1. CuI2K4O2 (space group Ibam, orthorhombic): DFT (r2SCAN) cell volume V 1075 Å³, number of formula units Z 4
2. Ta3Si2 (space group P4/mbm): DFT (r2SCAN) unit cell volume 156.2 Å³, number of atoms in the cell 10
3. PbSiSn2 (space group P2_1/m, monoclinic): MACE-MPA-0 (machine-learned potential) unit cell volume (Z = 2) 264.3 Å³, volume per atom 33.04 Å³
4. Se4Tl2Zn3 (space group P-4m2, tetragonal): r²SCAN+rVV10 volume of the unit cell 223.2 Å³, number of formula units Z 1
5. Co2NiP (space group I-4, tetragonal): DFT (r2SCAN) unit cell volume (Z = 8) 344.6 Å³
6. Cd5Mg5S2Se8 (space group Cm, monoclinic): PET-MAD-S 1.6 (machine-learned potential) unit cell volume 1071 Å³, number of formula units Z 2
7. CsKLiP (space group R3m, rhombohedral): r²SCAN+rVV10 (remark: doubtful: it relaxed to a cell whose proportions differ from the given one's by over 8%) conventional cell volume (hexagonal axes) 405.9 Å³, number of atoms in the cell 12
8. ordered KGeBr1.5I1.5 (space group Cm, monoclinic): PET-OMat-S (machine-learned potential) volume of the unit cell (20 atoms) 911.7 Å³
9. Na2EuMgSb2 (space group Pmc21): r²SCAN+rVV10 cell volume V 340.8 Å³, number of atoms in the cell 12
10. Au2RbTe2Tl (space group C2/m, monoclinic): DFT (PBEsol) unit cell volume 368.1 Å³, number of formula units Z 2
11. AgBaInMg2 (space group I4mm, tetragonal): DFT (r2SCAN) unit cell volume (Z = 2) 284.3 Å³, volume per atom 28.43 Å³
12. Al4N2PSb (space group Cm, monoclinic): DFT (r2SCAN) (remark: doubtful: the cells may differ in a second way, such as a distortion that only some of them made, so their differences needn't come from the stated change) volume of the conventional unit cell (Z = 2) 256.0 Å³, volume per atom 16.00 Å³
13. ordered InTe0.5Se0.5 (space group Ima2, orthorhombic): DFT (PBEsol) cell volume V (16 atoms) 457.3 Å³
14. Bi2Br4O2Pt (space group C2/m, monoclinic): r²SCAN+rVV10 volume of the conventional unit cell (Z = 2) 412.7 Å³
15. L10 PdPt: rVV10 volume of the conventional unit cell (Z = 1) 31.90 Å³, volume per atom 15.95 Å³
16. Cd3Se4Sn (space group Cmmm, orthorhombic): DFT (PBEsol) unit cell volume (Z = 2) 372.1 Å³, volume per atom 23.25 Å³
17. GaIn2Ru2 (space group P4/mbm, tetragonal): DFT (r2SCAN) unit-cell volume 173.5 Å³, number of formula units Z 2
18. C2Ge2PbSi3 (space group P3m1, trigonal): GFN1-xTB (tight binding) unit cell volume (Z = 1) 138.8 Å³, volume per atom 17.35 Å³
19. ordered Ba1.5Sr0.5LaO3 (space group C2, monoclinic): DFT (r2SCAN) unit cell volume (24 atoms) 454.3 Å³
20. TlGeBr3 (space group Pna21): r²SCAN+rVV10 unit cell volume (Z = 4) 637.8 Å³
21. HoNaO8Pd6 (space group Pm-3, cubic): DFT (r2SCAN) unit-cell volume (16 atoms) 189.9 Å³
22. CrRh4 (space group I4/m, tetragonal): DFT (r2SCAN) cell volume 136.4 Å³, number of atoms in the cell 10
23. NW3 (space group P6_322, hexagonal): PET-OMat-S (machine-learned potential) cell volume V (8 atoms) 107.6 Å³
24. InTh2 (space group I4/mcm, tetragonal): optB88-vdW unit cell volume (12 atoms) 368.1 Å³